DFT results

## hexagonal sodium barium arsenide NaBaAs (P-62m)
r2SCAN+rVV10 results
convex hull distance ΔE_hull: 0.0 meV atom⁻¹
cohesive energy: 3.22 eV per atom
density ρ: 4.37 g cm⁻³

## monoclinic K2PoCl8 (C2/m)
r2SCAN+rVV10 results
convex hull distance ΔE_hull: 52 meV atom⁻¹
cohesive energy: 2.65 eV per atom
density ρ: 2.62 g cm⁻³
ΔEf with SOC: -1.252 eV per atom

## monoclinic K2Co3(P2O7)2·2H2O (P21/c)
r2SCAN+U results
convex hull distance ΔE_hull: 0.0 meV atom⁻¹
density ρ: 3.15 g cm⁻³

## Zn2WMoN4 (P-6m2)
r2SCAN meta-GGA results
convex hull distance ΔE_hull: 51 meV atom⁻¹
cohesive energy: 4.88 eV per atom
density ρ: 9.88 g cm⁻³
ΔEf with SOC: -0.405 eV per atom

## monoclinic cerium plutonium chloride CePuCl5 (P21/m)
r2SCAN+rVV10 results
convex hull distance ΔE_hull: 34 meV atom⁻¹
cohesive energy: 4.63 eV per atom
density ρ: 4.95 g cm⁻³

## Pb2(C2O4)Cl2 (C2/m)
r2SCAN meta-GGA results
convex hull distance ΔE_hull: 49 meV atom⁻¹
cohesive energy: 4.81 eV per atom
density ρ: 5.77 g cm⁻³
ΔEf with SOC: -1.263 eV per atom

## orthorhombic KTlSeO4 (Cmcm)
r2SCAN meta-GGA results
convex hull distance ΔE_hull: 10 meV atom⁻¹
cohesive energy: 3.62 eV per atom
density ρ: 4.89 g cm⁻³
ΔEf with SOC: -1.191 eV per atom

## YbNbO4 (C2/c)
r2SCAN meta-GGA results
convex hull distance ΔE_hull: 0.0 meV atom⁻¹
cohesive energy: 6.57 eV per atom
density ρ: 7.67 g cm⁻³
ΔEf with SOC: -3.284 eV per atom

## tetragonal Rb2KNbOF5 (I4mm)
r2SCAN meta-GGA results
convex hull distance ΔE_hull: 27 meV atom⁻¹
cohesive energy: 4.66 eV per atom
density ρ: 3.67 g cm⁻³

## triclinic zinc manganese oxide Zn2Mn9O13 (P-1)
r2SCAN+U results
convex hull distance ΔE_hull: 35 meV atom⁻¹
density ρ: 4.98 g cm⁻³

## monoclinic Ba2Ca(PO4)2 (C2/m)
r2SCAN meta-GGA results
convex hull distance ΔE_hull: 60 meV atom⁻¹
cohesive energy: 5.83 eV per atom
density ρ: 3.76 g cm⁻³

## orthorhombic cesium tungsten selenide Cs2WSe4 (Pnma)
r2SCAN+rVV10 results
convex hull distance ΔE_hull: 0.0 meV atom⁻¹
cohesive energy: 4.01 eV per atom
density ρ: 5.03 g cm⁻³
ΔEf with SOC: -1.034 eV per atom

## C28H18N4O2 (P-1)
r2SCAN+rVV10 results
convex hull distance ΔE_hull: 307 meV atom⁻¹
cohesive energy: 5.38 eV per atom
density ρ: 1.38 g cm⁻³

## monoclinic K4(O2)Br3 (C2/c)
r2SCAN+rVV10 results
convex hull distance ΔE_hull: 53 meV atom⁻¹
cohesive energy: 3.14 eV per atom
density ρ: 2.68 g cm⁻³

## rhombohedral potassium calcium plutonium oxide KCa2PuO6 (R3)
r2SCAN meta-GGA results
convex hull distance ΔE_hull: 28 meV atom⁻¹
cohesive energy: 5.27 eV per atom
density ρ: 4.85 g cm⁻³
ΔEf with SOC: -2.808 eV per atom

## K2NbBr4Cl2 (C2/m)
r2SCAN+rVV10 results
convex hull distance ΔE_hull: 0.0 meV atom⁻¹
cohesive energy: 3.57 eV per atom
density ρ: 3.53 g cm⁻³